Simulation summary

| Compound | Space group | Theory | Result |
|---|---|---|---|
| Sb8Te9 | R-3m | r²SCAN+rVV10 | Sb 5s projected DOS at the Fermi level (states/eV per Sb atom) 0.001; Sb 5p projected DOS at the Fermi level (states/eV per Sb atom) 0.014; Te 5s projected DOS at the Fermi level (states/eV per Te atom) 0.002; Te 5p projected DOS at the Fermi level (states/eV per Te atom) 0.004 |
| C2Nb4SnTe | P-6m2 | r2SCAN | Nb 4d projected DOS at the Fermi level (states/eV per Nb atom) 0.80; Sn 5s projected DOS at the Fermi level (states/eV per Sn atom) 0.028; Sn 5p projected DOS at the Fermi level (states/eV per Sn atom) 0.23; C 2p projected DOS at the Fermi level (states/eV per C atom) 0.084; Te 5s projected DOS at the Fermi level (states/eV per Te atom) 0.017; Te 5p projected DOS at the Fermi level (states/eV per Te atom) 0.15 |
| Ba2Pt | P4_2/mnm | r2SCAN | Ba 5d projected DOS at the Fermi level (states/eV per Ba atom) 0.33; Pt 5d projected DOS at the Fermi level (states/eV per Pt atom) 0.034 |
| AsGaNSr2 | P2_1/m | r2SCAN | Sr 4d projected DOS at the Fermi level (states/eV per Sr atom) 0.22; Ga 4s projected DOS at the Fermi level (states/eV per Ga atom) 0.080; Ga 4p projected DOS at the Fermi level (states/eV per Ga atom) 0.30; As 4s projected DOS at the Fermi level (states/eV per As atom) 0.015; As 4p projected DOS at the Fermi level (states/eV per As atom) 0.17; N 2p projected DOS at the Fermi level (states/eV per N atom) 0.14 |
| AuLaSi | P6_3/mmc | r2SCAN | La 5d projected DOS at the Fermi level (states/eV per La atom) 0.65; La 4f projected DOS at the Fermi level (states/eV per La atom) 0.045; Au 5d projected DOS at the Fermi level (states/eV per Au atom) 0.046; Si 3p projected DOS at the Fermi level (states/eV per Si atom) 0.18 |
| Si3Ta4V | I4/mcm | r2SCAN | Ta 5d projected DOS at the Fermi level (states/eV per Ta atom) 0.52; V 3d projected DOS at the Fermi level (states/eV per V atom) 0.64; Si 3p projected DOS at the Fermi level (states/eV per Si atom) 0.10 |
| Ag2CuY4Zn | R-3m | r2SCAN | Y 4d projected DOS at the Fermi level (states/eV per Y atom) 0.78; Cu 3d projected DOS at the Fermi level (states/eV per Cu atom) 0.074; Ag 4d projected DOS at the Fermi level (states/eV per Ag atom) 0.060; Zn 3d projected DOS at the Fermi level (states/eV per Zn atom) 0.010 |
| TbRh3B | Pm-3m | r2SCAN | Tb 5d projected DOS at the Fermi level (states/eV per Tb atom) 0.063; Rh 4d projected DOS at the Fermi level (states/eV per Rh atom) 0.94; B 2p projected DOS at the Fermi level (states/eV per B atom) 0.024 |
| CGe2ScY3 | Immm | r2SCAN | Y 4d projected DOS at the Fermi level (states/eV per Y atom) 0.090; Sc 3d projected DOS at the Fermi level (states/eV per Sc atom) 0.070; Ge 4s projected DOS at the Fermi level (states/eV per Ge atom) 0.002; Ge 4p projected DOS at the Fermi level (states/eV per Ge atom) 0.042; C 2p projected DOS at the Fermi level (states/eV per C atom) 0.026 |
| Ga6SrY2 | P6/mmm | r2SCAN | Sr 4d projected DOS at the Fermi level (states/eV per Sr atom) 0.46; Y 4d projected DOS at the Fermi level (states/eV per Y atom) 0.76; Ga 4s projected DOS at the Fermi level (states/eV per Ga atom) 0.017; Ga 4p projected DOS at the Fermi level (states/eV per Ga atom) 0.22 |
| S8Ti3U | C2/m | r²SCAN+rVV10 | U 6d projected DOS at the Fermi level (states/eV per U atom) 0.15; U 5f projected DOS at the Fermi level (states/eV per U atom) 1.33; Ti 3d projected DOS at the Fermi level (states/eV per Ti atom) 0.85; S 3p projected DOS at the Fermi level (states/eV per S atom) 0.056 |
| NpCu5Al7 | Imm2 | r2SCAN | Np 6d projected DOS at the Fermi level (states/eV per Np atom) 0.42; Np 5f projected DOS at the Fermi level (states/eV per Np atom) 0.48; Cu 3d projected DOS at the Fermi level (states/eV per Cu atom) 0.062; Al 3p projected DOS at the Fermi level (states/eV per Al atom) 0.18 |
| Al2Ni3 | P4/mmm | r2SCAN | Ni 3d projected DOS at the Fermi level (states/eV per Ni atom) 0.66; Al 3p projected DOS at the Fermi level (states/eV per Al atom) 0.23 |
| LiMgPd2In2 | P-3m1 | r2SCAN | Pd 4d projected DOS at the Fermi level (states/eV per Pd atom) 0.17; In 5s projected DOS at the Fermi level (states/eV per In atom) 0.051; In 5p projected DOS at the Fermi level (states/eV per In atom) 0.38 |
| NbW3 | P4/mmm | r2SCAN | Nb 4d projected DOS at the Fermi level (states/eV per Nb atom) 0.26; W 5d projected DOS at the Fermi level (states/eV per W atom) 0.30 |
| NiSn2Y | Immm | r2SCAN | Y 4d projected DOS at the Fermi level (states/eV per Y atom) 0.59; Ni 3d projected DOS at the Fermi level (states/eV per Ni atom) 0.37; Sn 5s projected DOS at the Fermi level (states/eV per Sn atom) 0.038; Sn 5p projected DOS at the Fermi level (states/eV per Sn atom) 0.23 |